{"formula": "Co-Cu compound Co₄Cu", "sg": "R3̄m", "xc": "N12", "remark": "doubtful: it includes the strain energy of another functional's geometry", "formation energy [eV per atom]": 0.06}
{"formula": "YCuTe2", "sg": "P-3m1", "xc": "DFT-r2SCAN", "formation energy [eV per atom]": -0.98}
{"formula": "Zr-Ru compound Zr₅Ru", "sg": "C2/m", "xc": "optB88-vdW", "remark": "doubtful: it includes the strain energy of another functional's geometry", "formation energy [eV per atom]": -0.21}
{"formula": "Si₅CGe₄", "sg": "I4̄m2", "xc": "DFT (LDA)", "remark": "doubtful: it includes the strain energy of another functional's geometry", "formation energy [eV per atom]": 0.22}
{"formula": "Cd0.875Sn0.125S", "sg": "P63mc", "case": "random alloy", "xc": "r²SCAN+rVV10", "remark": "The cell didn't keep the structure that is given, since its atoms moved up to 1.8 Å from their sites, so its values are those of a distorted form", "formation energy [eV per atom]": -0.70}
{"formula": "La-Ni-Ru compound La₃Ni₇Ru₂", "sg": "R3̄m", "xc": "DFT-r2SCAN", "formation energy [eV per atom]": -0.19}
{"formula": "Rb₂AuSb (rubidium gold antimonide)", "sg": "Cmcm", "xc": "r²SCAN+rVV10", "formation energy [eV per atom]": -0.58}
{"formula": "Ti5SbSe3", "sg": "Cm", "xc": "r²SCAN+D3", "formation energy [eV per atom]": -1.01}
{"formula": "Ba₂Cd₂Cu₄ZnHg", "sg": "C222", "xc": "DFT-PBEsol", "formation energy [eV per atom]": -0.08}
{"formula": "V3Se5", "sg": "P-1", "xc": "r²SCAN+rVV10", "formation energy [eV per atom]": -0.95}
{"formula": "CuMnPtO6", "sg": "C2/c", "xc": "r²SCAN+U", "formation energy [eV per atom]": -0.91}
{"formula": "Sr-Rh-Sn compound Sr₆Rh₂Sn", "sg": "Immm", "xc": "DFT-r2SCAN", "formation energy [eV per atom]": -0.35}